Computed values

We ran MACE-MPA-0 (machine-learned potential) on Au3Ti2 (I4/mmm) and found that its cell volume is 173.1 Å³, its number of formula units Z is 2 and its volume per atom is 17.31 Å³. We ran GGA-PBEsol on rhombohedral Al4C3 and found that its cell volume (hexagonal axes) is 241.2 Å³ and its number of atoms in the cell is 21. When Li4RaSb2 (R-3m) is calculated with HSE, the cell volume (hexagonal axes) is 534.3 Å³, the number of atoms in the cell is 21 and the volume per atom is 25.44 Å³. When TaMo2WN4 (Amm2) is calculated with HSE, the cell volume is 161.9 Å³, the number of formula units Z is 2 and the volume per atom is 10.12 Å³. We ran r²SCAN on Au2Bi2YEuCeCaO12 (P1) and found that its cell volume (20 atoms) is 288.6 Å³ and its volume per atom is 14.43 Å³. When Pb2Sn2S3Te (Cm) is calculated with vdW-DF2, the cell volume is 510.9 Å³, the number of formula units Z is 2 and the volume per atom is 31.93 Å³. We ran MACE-MPA-0 (machine-learned potential) on CaGeS2O8 (R-3m) and found that its cell volume (hexagonal axes, 36 atoms) is 461.3 Å³. We ran GGA-PBE on Zn4PbSe5 (I4/mmm) and found that its cell volume is 436.6 Å³ and its number of formula units Z is 2. When AgTl2AlF6 (Fm-3m) is calculated with r²SCAN, the cell volume is 611.2 Å³ and the number of atoms in the cell is 40. When Sb2SSe2 (C2/m) is calculated with rVV10, the cell volume (10 atoms) is 270.8 Å³. When Mg3HgTeSe3 (R3m) is calculated with GGA-PBEsol, the cell volume (hexagonal axes) is 681.7 Å³, the number of formula units Z is 3 and the volume per atom is 28.41 Å³. When V9Ti4 (R-3m) is calculated with r²SCAN, the cell volume (hexagonal axes, 39 atoms) is 569.8 Å³ and the volume per atom is 14.61 Å³.